Simulation summary

r2SCAN+U gives rhombohedral Mn6LaO12 (space group R-3, No. 148) a lead of parallel spins over the best other order of 14 meV per magnetic atom.
r²SCAN predicts that tetragonal Mn2Li3GeAs (space group P4mm, No. 99) has a lead of parallel spins over the best other order of -334 meV per magnetic atom.